Calculated properties

When La4ZrZn5 (P4/mmm) is calculated with r²SCAN, the plasma frequency ω$_{p}$ is 3.36 eV, the root-mean-square Fermi velocity is 3.36 ×10⁵ m/s, the figure of merit ρ$_{0λ}$ is 17.1 ×10⁻¹⁶ Ω m², the minimum plasma frequency is 1.97 eV, the maximum plasma energy ħω_p is 3.88 eV and the ρλ product along the best axis is 13.3 ×10⁻¹⁶ Ω m².

We ran r²SCAN on CuPd$_{6}$Mg$_{5}$ (#71) and found that its plasma frequency ω$_{p}$ is 6.26 eV, its root-mean-square Fermi velocity is 8.47 ×10⁵ m/s, its figure of merit ρ$_{0λ}$ is 11.1 ×10⁻¹⁶ Ω m², its minimum plasma frequency is 4.87 eV, its maximum plasma energy ħω_p is 6.94 eV and its ρλ product along the best axis is 9.13 ×10⁻¹⁶ Ω m².

We ran r²SCAN on PtPd$_{5}$Fe$_{6}$ (#71) and found that its plasma frequency ω$_{p}$ is 6.12 eV, its root-mean-square Fermi velocity is 5.71 ×10⁵ m/s, its figure of merit ρ$_{0λ}$ is 9.34 ×10⁻¹⁶ Ω m², its minimum plasma frequency is 6.09 eV, its maximum plasma energy ħω_p is 6.15 eV and its ρλ product along the best axis is 8.72 ×10⁻¹⁶ Ω m².

When Ga$_{4}$CaSr$_{2}$ (#71) is calculated with r²SCAN, the plasma frequency ω$_{p}$ is 2.73 eV, the root-mean-square Fermi velocity is 3.70 ×10⁵ m/s, the figure of merit ρ$_{0λ}$ is 26.3 ×10⁻¹⁶ Ω m², the minimum plasma frequency is 1.83 eV, the maximum plasma energy ħω_p is 3.24 eV and the ρλ product along the best axis is 21.0 ×10⁻¹⁶ Ω m².

When C15b InCu$_{4}$Yb is calculated with r²SCAN, the plasma frequency ω$_{p}$ is 4.17 eV, the root-mean-square Fermi velocity is 3.93 ×10⁵ m/s and the figure of merit ρ$_{0λ}$ is 12.2 ×10⁻¹⁶ Ω m².

When Ba2ZnGa3Ge4 (P-4m2) is calculated with r²SCAN, the plasma frequency ω$_{p}$ is 4.98 eV, the root-mean-square Fermi velocity is 9.60 ×10⁵ m/s, the figure of merit ρ$_{0λ}$ is 21.5 ×10⁻¹⁶ Ω m², the minimum plasma frequency is 1.16 eV, the maximum plasma energy ħω_p is 6.04 eV and the ρλ product along the best axis is 15.0 ×10⁻¹⁶ Ω m².

We ran r2SCAN+rVV10 on SnY$_{4}$Te$_{3}$ (#139) and found that its plasma frequency ω$_{p}$ is 4.10 eV, its root-mean-square Fermi velocity is 7.04 ×10⁵ m/s, its figure of merit ρ$_{0λ}$ is 21.1 ×10⁻¹⁶ Ω m², its minimum plasma frequency is 3.75 eV, its maximum plasma energy ħω_p is 4.27 eV and its ρλ product along the best axis is 20.0 ×10⁻¹⁶ Ω m².

When Fe$_{8}$Zr$_{3}$Y (#160) is calculated with r²SCAN, the plasma frequency ω$_{p}$ is 3.12 eV, the root-mean-square Fermi velocity is 3.33 ×10⁵ m/s, the figure of merit ρ$_{0λ}$ is 17.6 ×10⁻¹⁶ Ω m², the minimum plasma frequency is 3.06 eV, the maximum plasma energy ħω_p is 3.14 eV and the ρλ product along the best axis is 17.3 ×10⁻¹⁶ Ω m².

We ran r²SCAN on AlAgCuMg$_{3}$Y$_{3}$ (#174) and found that its plasma frequency ω$_{p}$ is 3.43 eV, its root-mean-square Fermi velocity is 3.83 ×10⁵ m/s, its figure of merit ρ$_{0λ}$ is 17.1 ×10⁻¹⁶ Ω m², its minimum plasma frequency is 2.46 eV, its maximum plasma energy ħω_p is 4.80 eV and its ρλ product along the best axis is 9.17 ×10⁻¹⁶ Ω m².

We ran r²SCAN on Ga$_{4}$Au$_{3}$MgY$_{2}$ (#115) and found that its plasma frequency ω$_{p}$ is 5.01 eV, its root-mean-square Fermi velocity is 6.62 ×10⁵ m/s, its figure of merit ρ$_{0λ}$ is 14.0 ×10⁻¹⁶ Ω m², its minimum plasma frequency is 4.08 eV, its maximum plasma energy ħω_p is 5.41 eV and its ρλ product along the best axis is 12.3 ×10⁻¹⁶ Ω m².

We ran r²SCAN on MgY$_{4}$S$_{5}$ (#87) and found that its plasma frequency ω$_{p}$ is 4.15 eV, its root-mean-square Fermi velocity is 6.29 ×10⁵ m/s, its figure of merit ρ$_{0λ}$ is 19.5 ×10⁻¹⁶ Ω m², its minimum plasma frequency is 3.54 eV, its maximum plasma energy ħω_p is 5.16 eV and its ρλ product along the best axis is 13.6 ×10⁻¹⁶ Ω m².

We ran r²SCAN on Ru$_{6}$Mo$_{2}$B (#225) and found that its plasma frequency ω$_{p}$ is 5.58 eV, its root-mean-square Fermi velocity is 5.71 ×10⁵ m/s and its figure of merit ρ$_{0λ}$ is 9.71 ×10⁻¹⁶ Ω m².

When Pt$_{3}$Sr$_{2}$O$_{9}$ (#197) is calculated with r²SCAN, the plasma frequency ω$_{p}$ is 0.46 eV, the root-mean-square Fermi velocity is 0.54 ×10⁵ m/s, the figure of merit ρ$_{0λ}$ is 148 ×10⁻¹⁶ Ω m² and the transport spin polarization P$_{t}$ is -99 %.

When Ga$_{6}$RhTi$_{5}$ (#71) is calculated with r²SCAN, the plasma frequency ω$_{p}$ is 2.96 eV, the root-mean-square Fermi velocity is 2.74 ×10⁵ m/s, the figure of merit ρ$_{0λ}$ is 16.5 ×10⁻¹⁶ Ω m², the minimum plasma frequency is 2.71 eV, the maximum plasma energy ħω_p is 3.32 eV and the ρλ product along the best axis is 13.1 ×10⁻¹⁶ Ω m².

When Ca2Ni3ZnP4 (P-4m2) is calculated with r²SCAN, the plasma frequency ω$_{p}$ is 3.71 eV, the root-mean-square Fermi velocity is 5.13 ×10⁵ m/s, the figure of merit ρ$_{0λ}$ is 19.0 ×10⁻¹⁶ Ω m², the minimum plasma frequency is 2.40 eV, the maximum plasma energy ħω_p is 4.22 eV and the ρλ product along the best axis is 14.9 ×10⁻¹⁶ Ω m².

When PdRh$_{2}$ (#164) is calculated with r²SCAN, the plasma frequency ω$_{p}$ is 7.59 eV, the root-mean-square Fermi velocity is 4.37 ×10⁵ m/s, the figure of merit ρ$_{0λ}$ is 4.33 ×10⁻¹⁶ Ω m², the minimum plasma frequency is 6.87 eV, the maximum plasma energy ħω_p is 7.92 eV and the ρλ product along the best axis is 4.06 ×10⁻¹⁶ Ω m².